Simulation summary

Calculations on LaVBN [P4/nmm] with GGA-PBEsol yield a single-crystal elastic constant C12 of 157.5 GPa, a single-crystal elastic constant C13 of 82.03 GPa, a single-crystal elastic constant C33 of 296.8 GPa, a single-crystal elastic constant C44 of 62.54 GPa, a Poisson's ratio (Voigt–Reuss–Hill average) of 0.309 and a longitudinal sound velocity v_l (polycrystalline) of 6.149 km/s.